| crystal | space group | system | method | remark | result | experiment |
|---|---|---|---|---|---|---|
| chromium silicide Cr₃Si₄ | I4/mmm | (101) slab, Si termination above Cr, Si, Cr, Si and Cr | DFT-r2SCAN | - | outer atoms move out from slab middle (Si) -0.06 Å | - |
| tungsten oxide WO₂ | P4₂/mnm | - | r²SCAN+U | - | density 10.23 g/cm³; energy above competing phases -7 meV/atom; states at Fermi level 0.05 per eV per atom | WO2 (δ, P21/c): density 10.82 g/cm³ (theoretical (X-ray) density) |
| LuBi₂O₄Br | P4/mmm | - | DFT-r2SCAN | - | quadrupole coupling size (Bi) 254 MHz; highest NQR line (Bi) 42.3 MHz; field gradient Vzz (O) 5.87 ×10²¹ V/m²; field gradient's asymmetry (O) 0.93; quadrupole coupling size (O) 3.63 MHz; highest NQR line (O) 0.973 MHz | - |
| MnRu4Ga3 | I4/mmm | - | OFR2 | the magnetic order is undecided | largest atomic moment 2.55 μB; magnetisation 0.00 T; size of the spin polarisation at Fermi level 0.00 %; lead of parallel spins over the best other order -5 meV per magnetic atom | - |
| CrI₂Cl | C2/m | - | r²SCAN+U+rVV10 | - | electron effective mass 2.00 electron masses | - |
| Lu2C3N6 | C2/m | - | SevenNet-0 (machine-learned potential) | - | lowest optical phonon at the zone centre (negative if imaginary) 75.35 cm⁻¹ | - |
| TmIn3 | Pm-3m | - | revPBE+D3 | - | formation energy -0.43 eV per atom | - |
| Ba₃ThSe₅S₂ | Imm2 | P_{S} | r²SCAN+rVV10 with HSE06 band edges | - | zero phonon line (electron capture at charge 0) 1.32 eV; relaxation energy (electron capture at charge 0) 0.47 eV; mean phonon energy (electron capture at charge 0) 23 meV; lower bound on the Huang Rhys factor (electron capture at charge 0) 20.3; classical barrier to nonradiative capture (electron capture at charge 0) 0.38 eV; emission peak if radiative (electron capture at charge 0) 0.85 eV | - |
| Sc₃RuC₄/c-BN(001) Schottky contact | - | - | r²SCAN with HSE06 band edges | this method failed its lab check | electron barrier 3.02 eV; hole barrier 2.76 eV | - |
| WMoGe4 | P4/mmm | - | DFT-r2SCAN | - | states at the Fermi level per eV per atom of its element (W 5d) 0.30; states at the Fermi level per eV per atom of its element (Mo 4d) 0.40; states at the Fermi level per eV per atom of its element (Ge 4s) 0.019; states at the Fermi level per eV per atom of its element (Ge 4p) 0.052 | - |
| aluminum chromium sulfide AlCrS₃ | Cmc2₁ | temperature: 600 K | r²SCAN+rVV10 | - | frequency below which heat is carried (50%) 69 cm-1; frequency below which heat is carried (90%) 165 cm-1 | - |
| C₁₂H₁₀MgO₅S | C2/c | V_{H}, 8f (0.19, 0.31, 0.2), at equilibrium with the competing phases the host would decompose into | r²SCAN+rVV10 with HSE06 band edges | - | formation energy with Fermi level in mid gap 2.32 eV | - |
| lithium niobium telluride LiNbTe₂ | P6₃/mmc | - | DFT-r2SCAN | - | lowest optical phonon at the zone centre (negative if imaginary) 35.45 cm⁻¹ | - |
| Li2SrSe2 | P-3m1 | - | r²SCAN shifted to the HSE06 gap | - | refractive index at 589 nm (across c) 2.21; refractive index at 589 nm (along c) 2.22 | - |
| ZrSiO₄ | I4₁/amd | N_{O}–P_{Si} center | DFT-HSE06 | some electrons of P_Si(-3) may be the host's own | binding energy (positive if they attract) (Fermi level at the host's own trapped electron's level) -0.10 eV | - |
| MgTeMoO₆ | P2₁2₁2 | - | rev-vdW-DF2 | - | formation energy -2.06 eV per atom | - |